Computed values

| Crystal | Symmetry | System | Method | Remark | Result |
|---|---|---|---|---|---|
| amorphous Ge35Sb13Se52 | - | - | r2SCAN+rVV10 | a learned potential made the glass | mass density ρ_m 4.875 g cm⁻³; Young modulus 25.584 GPa; average coordination number 2.893; average bond length 2.538 Å; formation energy -0.134 eV atom⁻¹ |
| ordered Ba0.5Sr0.5As2 | Pm, monoclinic | - | r2SCAN+rVV10 | - | interband ε_2 at 3 eV 10; interband ε_2 at 5 eV 9.5 |
| NbBa2F8 | Cm, monoclinic | - | HSE06 hybrid DFT | - | optical permittivity ε_opt 2.45; index of refraction (n) 1.57; double refraction 0.023; reflectivity below the band gap 0.049; clamped-ion polarisability 13.2 Å³ per formula unit |
| CrV5(PO4)6 | P1 | - | r2SCAN+U shifted to the HSE06 gap | - | calculated excess of the optical onset over the energy gap 0.00 eV; direct absorption edge (α = 10 μm⁻¹) 1.93 eV; photovoltaic efficiency limit of a 0.5 μm film from direct optical transitions 10.5 % |
| UGaRbCl6 | P-31c, trigonal | - | r2SCAN+U | - | U magnetic moment 1.89 μ_B |
| A-site-ordered perovskite Mn4Cu3YO12 | Im-3, cubic | - | HSE06 hybrid DFT | - | calculated single-spin-channel band gap 3.34 eV |
| Bi2AgSe3Cl | P21/m, monoclinic | point defect Se_i | r2SCAN+rVV10 with HSE06 band edges | further charges may be stable | ε(0/+2) − E_v 0.32 eV; E_c − ε(0/+2) 0.79 eV |
| pyrite-type ZnSe2 | Pa-3 | (100) surface | r2SCAN+rVV10 | - | surface energy σ 0.42 J m⁻² |
| ScNa3Si2O7 | Pnma, orthorhombic | - | r2SCAN meta-GGA | - | Sc-site V_zz -2.73 ×10²¹ V/m²; EFG asymmetry (Sc) 0.48; Sc quadrupolar coupling magnitude 14.5 MHz; highest Sc NQR frequency 3.04 MHz; Si-site V_zz 2.48 ×10²¹ V/m²; EFG asymmetry (Si) 0.27 |
| C2H4N3O4PZn | Pca21 | - | r2SCAN+rVV10 shifted to the HSE06 gap | - | direct absorption edge (α = 1 μm⁻¹) 6.88 eV; calculated excess of the optical onset over the energy gap 0.05 eV; direct absorption edge (α = 10 μm⁻¹) 6.94 eV; direct-transition absorption coefficient α(589 nm) 0.00 per μm; photovoltaic efficiency limit of a 0.5 μm film from direct optical transitions 0.0 % |
| amorphous Sb28Ge13Ga6Te53 | - | - | r2SCAN with HSE06's shift | a learned potential made the glass | real part of the refractive index at 1550 nm 5.016 |
| AlZnCu2S4 | I-42m, tetragonal | - | r2SCAN meta-GGA | - | logarithmic derivative of the magnetic moment with respect to volume 2.90; bulk modulus 84.0 GPa |
| PbMgRbCs | Ama2, orthorhombic | - | r2SCAN meta-GGA | - | Mg–Pb nearest-neighbor distance 2.84 Å; Rb–Pb nearest-neighbor distance 4.03 Å; Cs–Rb nearest-neighbor distance 4.04 Å |
| MgCr2F12 | P-1 | - | r2SCAN+U+rVV10 | - | B/G 1.41; longitudinal sound velocity 3.59 km/s; S-wave velocity V_S 2.17 km/s; average speed of sound 2.40 km/s; Debye temperature θ_D 314 K; theoretical minimum κ_L 0.85 W/(m K) |
| Sr2MgAg3Ge4 | P-4m2 | - | r2SCAN meta-GGA | - | formation energy from the elements -0.34 eV atom⁻¹ |
| HoTl(111) (Pm-3m)/NbN(100) (Fm-3m) junction, lattice match 2 | - | - | r2SCAN+rVV10 | - | work of separation 1.83 J m⁻²; smallest cross-interface atomic separation 2.23 Å; work function of HoTl minus that of NbN -0.276 eV |
| α-quartz SiO2 | P3221 | Si vacancy | HSE06 hybrid DFT | v_Si(-4) may not be converged | net spin moment at charge -4 0 μ_B |
| antiperovskite Co3FeN | - | - | r2SCAN meta-GGA | - | μ_0M_s 1.81 T; P(E_F) -80 % |
| ordered W1.5Mo1.5Al | R32, rhombohedral | - | r2SCAN meta-GGA | - | interband ε_2 at 0.5 eV 48; interband ε_2 at 0.75 eV 50; interband ε_2 at 1 eV 41; interband ε_2 at 1.25 eV 45; interband ε_2 at 1.5 eV 36; interband ε_2 at 2 eV 31 |
| GaAl2InBAs5 | Cm, monoclinic | +3% (001) biaxial strain, out-of-plane dimension fixed | MACE-MPA-0 (machine-learned potential) | - | wavenumber of the lowest-lying optical phonon at the Brillouin zone centre (negative if imaginary) 53.73 cm^-1 |
| Ni2Mg2Si3 | C2/m, monoclinic | - | GAM | - | average volume per atom 13.2 A^3/atom |
| Sc6P2Te3S | C2/m, monoclinic | - | r2SCAN meta-GGA | - | unscreened intraband plasma energy 3.16 eV; smallest principal Drude plasma energy ħω_p 1.95 eV; lowest bulk plasmon energy 17.46 eV; solar absorptance α_s (opaque) 59 %; visible transmittance T_vis at a film thickness of 10 nm 47 %; width of the hyperbolic frequency range 0.52 eV |
| NpSrRb2S4 | P2/m, monoclinic | - | r2SCAN+rVV10 | - | average volume per atom 29.1 A^3/atom |
| Zn3Ti7 | C2/m, monoclinic | - | r2SCAN meta-GGA | - | Ti 3d PDOS per atom integrated over occupied states 3.1; occupied Ti 3d band centre relative to E_F -1.19 eV; Zn 3d PDOS per atom integrated over occupied states 9.9; occupied Zn 3d band centre relative to E_F -7.08 eV |
| MgW0.5Mo0.5O4 | P2/c, monoclinic | substitutionally disordered alloy | r2SCAN meta-GGA | - | mixing enthalpy ΔH_mix -0.1 meV per atom; regular-solution interaction parameter -0.002 eV per shared site; mass per unit volume 5.79 g cm⁻³; relative excess volume V^E/V_Vegard 0.0 % |
| Fe2NbB4 | Immm, orthorhombic | - | r2SCAN meta-GGA | - | g(E_F) 0.32 per eV per atom |
| PtMgBi2O6 | P21/c, monoclinic | evaluated at temperature T = 300 K | r2SCAN meta-GGA | - | κ_L along a 5.1 W/(m K); κ_L,b 3.4 W/(m K); κ_L along c 4.5 W/(m K) |
| C5H8N4O4 | Cc, monoclinic | - | r2SCAN+rVV10 | - | elastic stiffness C44 9.9 GPa; elastic stiffness C55 12.3 GPa; elastic stiffness C66 12.4 GPa; elastic stiffness C15 7.5 GPa; elastic stiffness C25 0.9 GPa; elastic stiffness C35 9.1 GPa |
| Ti3Al(20-21) (P63/mmc)/Ca3V2O8(11-2) (C2/m) junction | - | - | r2SCAN+rVV10 | - | smallest cross-interface atomic separation 1.94 Å; interface dipole potential step ΔV 0.91 eV |
| GaCu2F6 | Pnnm, orthorhombic | - | r2SCAN+U | - | Ga–F nearest-neighbor distance 1.89 Å; Cu–F nearest-neighbor distance 1.99 Å |
| Fe3Ni3Al2 | Pmmm | - | r2SCAN meta-GGA | - | ω_p 5.09 eV; root-mean-square Fermi velocity 4.17 ×10⁵ m/s; figure of merit ρ_0λ 10.6 ×10⁻¹⁶ Ω m²; smallest principal plasma frequency 4.73 eV; highest plasma frequency ω_p in any direction 5.27 eV; product of resistivity and electron mean free path along the most favourable axis 10.1 ×10⁻¹⁶ Ω m² |
| MnBa2O3F | P4/nmm, tetragonal | - | r2SCAN+U | - | average phonon frequency ⟨ω⟩ 232 cm^-1; T_D derived from the average phonon frequency 445 K; largest frequency gap in the phonon band structure 0 cm^-1; vibrational energy at 0 K 43.1 meV per atom; c_v at 298 K 0.390 J/g·K |